Computed values

compound & space group & case & theory & remark & result \\
\hline
Bi$_2$CrSe$_4$Cl & #12 & - & r2SCAN+rVV10 & - & energy above the convex hull 12 meV atom⁻¹; cohesive energy 3.33 eV/atom; volumetric mass density 6.98 g/cm3; DFT+SOC formation energy -0.641 eV/atom \\
zirconium tantalum nitride ZrTa$_2$N & #129 & - & DFT (r2SCAN) & - & a-axis plasma energy 5.0 eV; ħω_p,c 3.9 eV \\
Mg3Ru2ZnSn3 & P-62m & - & DFT (r2SCAN) & - & modulus of rigidity 49.4 GPa; Young's modulus E 127 GPa; lateral contraction ratio ν 0.29; volumetric mass density 7.21 g/cm3; incompressibility K 101 GPa; A^U 0.13 \\
yttrium titanium oxide YTiO$_3$ & #9 & - & r2SCAN+U & - & volumetric mass density 4.81 g/cm3; decomposition energy (negative if stable) 43 meV atom⁻¹ \\
ErYCBr$_2$ & #156 & - & r2SCAN+rVV10 shifted to the HSE06 gap & - & refractive index extrapolated to infinite wavelength 2.59; optical dielectric constant 6.72; refractive index at 589 nm 2.55; double refraction at long wavelengths 0.288; Δn at 589 nm 0.060; photon energy hν at the 1 per micron onset of direct absorption 1.65 eV \\
Mg-Ag-Ga compound Mg$_2$Ag$_5$Ga$_5$ & #12 & - & DFT (r2SCAN) & - & Ag–Ga nearest-neighbor distance 2.83 Å; Mg–Ag nearest-neighbor distance 2.87 Å \\
Nb4CrFeB4 & P4/m & - & PBEsol+SOC & - & density of states within about 0.2 eV of the Fermi energy 0.424 states/eV per atom; maximum spin magnetic moment on a single atom 1.679 μB; magnitude of the largest atomic orbital magnetic moment 0.052 μB \\
potassium lithium neptunium selenide KLiNpSe$_3$ & #11 & - & hybrid DFT (HSE06) & - & calculated bandgap energy 2.17 eV \\
Hf$_4$BN$_3$ & #221 & - & PBEsol + SOC & - & free-carrier plasma frequency 5.6 eV; Fermi-surface rms of the electron group velocity 0.72 ×10⁶ m/s; spin-summed density of states at the Fermi energy 0.27 per eV per atom; electron-phonon coupling strength 0.52; electron-phonon coupling parameter for transport 0.63; phonon energy at which the cumulative transport electron-phonon coupling reaches half its total 21 meV \\
ScIn(BO$_3$)$_2$ & #148 & F substitutional on O (F$_{O}$), at the defect's most favorable μ limit & r2SCAN with HSE06 band edges & further charges may be stable & defect formation energy E^f for a mid-gap Fermi level 0.70 eV \\
TiAl/CdS(000$\bar{1}$) Schottky contact & - & - & DFT (r2SCAN) & - & specific interface energy γ$_i$ -0.09 J/m2 \\
Ta-Mn-Ni-Rh compound TaMnNi$_5$Rh & #47 & uniaxial strain ∥ [010]: -0.8% & DFT-LDA & - & density of states within about 0.2 eV of the Fermi energy 0.819 states/eV per atom; near-E$_F$ spin polarization 12.65 %; maximum spin magnetic moment on a single atom 3.190 μB \\